Computed values

## rhombohedral ordered AlP0.4As0.4Sb0.2 in R3m, at a pressure of 6 GPa
hybrid DFT (HSE06) results
calculated energy gap: 0.65 eV